r2SCAN run on orthorhombic HfPt (Pnma, no. 62) finished: ε2^inter(3 eV) = 12, ε2^inter(5 eV) = 12
r2SCAN run on hexagonal CeOs3B2 (P6/mmm, no. 191) finished: volume = 13.4 Å3/atom
PBEsol+DMFT at 600 K with a fixed double counting run on trigonal Fe2Pd3Al6 (P-3m1, no. 164), double counting: fixed, bands: pbesol, kelvin: 600 finished: proportion of states on the magnetic ions at the poorer edge of the DMFT band gap, defined as 0 if the gap is absent or set by a broad band = 0.00 %
N12 run on monoclinic Zr2V2B3 (C2/m, no. 12), same cell size and shape as Zr2V2C3 finished: electronic density of states near the Fermi level (within about 0.2 eV) = 0.806 states/eV per atom
rev-vdW-DF2 run on Ba2Cu (I4/mmm), on the lattice of Ba2Ag finished: electronic density of states near the Fermi level (within about 0.2 eV) = 1.015 states/eV per atom, mean Fermi speed = 3.738 10⁵ m/s
r2SCAN+rVV10 run on Pbcn Mo2C(010) on P42/mnm MoO2(100) finished: work of interfacial separation = 3.21 J m-2, minimum interfacial distance = 1.98 Å, Φ(film) − Φ(substrate) = -1.94 eV
r2SCAN+rVV10 run on C13H9CuN3O3S2 (P-1) finished: shortest C–H distance = 1.08 Å, shortest C–N distance = 1.17 Å, nearest-neighbour spacing d(C–C) = 1.39 Å, shortest O–S distance = 1.45 Å, shortest C–S distance = 1.62 Å, shortest Cu–N distance = 1.91 Å
PBEsol run on orthorhombic Ta2IrCo5 (Amm2, no. 38) finished: electronic density of states near the Fermi level (within about 0.2 eV) = 0.865 states/eV per atom, arithmetic mean of the Voigt and Reuss shear moduli = 141.9 GPa, Young's modulus E in the Hill approximation = 365.4 GPa, ν (Hill average) = 0.288, longitudinal wave speed cL in a polycrystal = 5.733 km/s, S-wave velocity of the polycrystalline material = 3.130 km/s
r2SCAN run on rhombohedral Ba2Pt3RuO12 (R-3m, no. 166) finished: average Ba Bader charge = 1.70 e, average Pt Bader charge = 1.84 e, average Ru Bader charge = 2.30 e, average O Bader charge = -0.93 e
r2SCAN+D3(BJ) run on tetragonal TiTa2Sb (P4_2/mmc, no. 131), same cell size and shape as TiV2Sb finished: calculated bandgap energy = 0.00 eV
r2SCAN+rVV10 run on orthorhombic Ag3BiTe4 (Pmn2_1, no. 31) finished: Fermi-level DOS projected onto Ag 4d orbitals (per eV per Ag atom) = 0.22, Fermi-level DOS projected onto Bi 6s orbitals (per eV per Bi atom) = 0.28, Fermi-level DOS projected onto Bi 6p orbitals (per eV per Bi atom) = 0.080, Fermi-level DOS projected onto Te 5s orbitals (per eV per Te atom) = 0.008, Fermi-level DOS projected onto Te 5p orbitals (per eV per Te atom) = 1.01
HSE06 run on SnMoO2 (P2/c) finished: calculated bandgap energy = 0.00 eV